Compound  Symmetry  Functional  Result
Rb2NbBr2I4  C2/m  r²SCAN  volume 39 Å³/atom
Mg2CaS3  P-3m1  r²SCAN  electron density of states mass 1.2 m_e; effective density of conduction states at 300 K 3.5e+19 per cm³; distance to the next conduction band 0.74 eV; hole mass 0.82 m_e; hole density of states mass 0.98 m_e; effective density of valence states at 300 K 2.4e+19 per cm³